r2SCAN+rVV10 run on calcium cobalt phosphide (CaCoP) (#129) finished: plasma frequency = 2.83 eV, rms Fermi velocity = 3.50 ×10⁵ m/s, resistivity times mean free path = 22.3 ×10⁻¹⁶ Ω m², lowest plasma frequency = 2.34 eV, highest plasma frequency = 3.04 eV, resistivity times mean free path along best axis = 18.7 ×10⁻¹⁶ Ω m²
r2SCAN meta-GGA run on Sr2Pt4AlSi3 (P-4m2) finished: plasma frequency = 4.48 eV, rms Fermi velocity = 5.22 ×10⁵ m/s, resistivity times mean free path = 13.4 ×10⁻¹⁶ Ω m², lowest plasma frequency = 2.84 eV, highest plasma frequency = 5.10 eV, resistivity times mean free path along best axis = 10.4 ×10⁻¹⁶ Ω m²
r2SCAN meta-GGA run on niobium ruthenium boride (Nb₃RuB₇) (#63) finished: plasma frequency = 3.86 eV, rms Fermi velocity = 4.66 ×10⁵ m/s, resistivity times mean free path = 16.7 ×10⁻¹⁶ Ω m², lowest plasma frequency = 3.46 eV, highest plasma frequency = 4.17 eV, resistivity times mean free path along best axis = 14.3 ×10⁻¹⁶ Ω m²
r2SCAN meta-GGA run on intermetallic HfZn₂Al (#123) finished: plasma frequency = 5.22 eV, rms Fermi velocity = 7.80 ×10⁵ m/s, resistivity times mean free path = 15.0 ×10⁻¹⁶ Ω m², lowest plasma frequency = 4.85 eV, highest plasma frequency = 5.40 eV, resistivity times mean free path along best axis = 13.8 ×10⁻¹⁶ Ω m²
r2SCAN meta-GGA run on calcium platinum tin germanide (Ca₃PtSn₃Ge₂) (#189) finished: plasma frequency = 4.08 eV, rms Fermi velocity = 6.49 ×10⁵ m/s, resistivity times mean free path = 20.7 ×10⁻¹⁶ Ω m², lowest plasma frequency = 3.10 eV, highest plasma frequency = 4.48 eV, resistivity times mean free path along best axis = 17.7 ×10⁻¹⁶ Ω m²
r2SCAN meta-GGA run on intermetallic Ti₆NiAl₂ (#189) finished: plasma frequency = 3.42 eV, rms Fermi velocity = 2.79 ×10⁵ m/s, resistivity times mean free path = 12.3 ×10⁻¹⁶ Ω m², lowest plasma frequency = 1.56 eV, highest plasma frequency = 5.50 eV, resistivity times mean free path along best axis = 5.01 ×10⁻¹⁶ Ω m²
r2SCAN meta-GGA run on intermetallic Re₆RhPt (#187) finished: plasma frequency = 4.63 eV, rms Fermi velocity = 4.82 ×10⁵ m/s, resistivity times mean free path = 12.2 ×10⁻¹⁶ Ω m², lowest plasma frequency = 4.53 eV, highest plasma frequency = 4.82 eV, resistivity times mean free path along best axis = 11.4 ×10⁻¹⁶ Ω m²
r2SCAN+rVV10 run on barium magnesium ruthenium phosphide (BaMgRuP) (#129) finished: plasma frequency = 3.76 eV, rms Fermi velocity = 5.86 ×10⁵ m/s, resistivity times mean free path = 24.6 ×10⁻¹⁶ Ω m², lowest plasma frequency = 1.26 eV, highest plasma frequency = 4.52 eV, resistivity times mean free path along best axis = 17.6 ×10⁻¹⁶ Ω m²
r2SCAN meta-GGA run on titanium arsenide (Ti₄As₃) (#220) finished: plasma frequency = 2.56 eV, rms Fermi velocity = 2.22 ×10⁵ m/s, resistivity times mean free path = 17.9 ×10⁻¹⁶ Ω m²
r2SCAN meta-GGA run on vanadium nickel silicide (VNi₁₅Si₄) (#123) finished: plasma frequency = 1.86 eV, rms Fermi velocity = 2.42 ×10⁵ m/s, resistivity times mean free path = 37.2 ×10⁻¹⁶ Ω m², lowest plasma frequency = 1.30 eV, highest plasma frequency = 2.08 eV, resistivity times mean free path along best axis = 29.0 ×10⁻¹⁶ Ω m²
r2SCAN meta-GGA run on V₃SiC₂ (#194) finished: plasma frequency = 4.22 eV, rms Fermi velocity = 3.33 ×10⁵ m/s, resistivity times mean free path = 10.4 ×10⁻¹⁶ Ω m², lowest plasma frequency = 2.72 eV, highest plasma frequency = 4.80 eV, resistivity times mean free path along best axis = 8.44 ×10⁻¹⁶ Ω m²
r2SCAN meta-GGA run on intermetallic VW₂Mo (#71) finished: plasma frequency = 6.64 eV, rms Fermi velocity = 8.00 ×10⁵ m/s, resistivity times mean free path = 9.48 ×10⁻¹⁶ Ω m², lowest plasma frequency = 6.40 eV, highest plasma frequency = 6.82 eV, resistivity times mean free path along best axis = 9.02 ×10⁻¹⁶ Ω m²